PET-OMAD-S (machine-learned potential) run on Ta3NbAs4 (C2, No. 5) finished: mean linear expansion coefficient α at 300 K = 6.800 ×10⁻⁶ K⁻¹, thermodynamic Grüneisen parameter γth at 300 K = 1.548, molar heat capacity at constant pressure and 300 K = 187.04 J/(mol K), entropy at 298.15 K = 243.60 J/(mol K)
DFT (r2SCAN) run on PdPt3S4 (Fmmm) finished: mean linear expansion coefficient α at 300 K = 4.155 ×10⁻⁶ K⁻¹, thermodynamic Grüneisen parameter γth at 300 K = 0.819, molar heat capacity at constant pressure and 300 K = 174.08 J/(mol K), entropy at 298.15 K = 223.68 J/(mol K)